Calculated properties

At the r2SCAN shifted to the HSE06 gap+SOC level, Bi2S4Sn (space group R-3m, No. 166) shows a refractive index at 589 nm (across c) of 4.53 and a refractive index at 589 nm (along c) of 4.63. According to r2SCAN+rVV10 shifted to the HSE06 gap, Cs2AuICl6 (space group I4/mmm) has a refractive index at 589 nm (across c) of 1.69 and a refractive index at 589 nm (along c) of 2.06.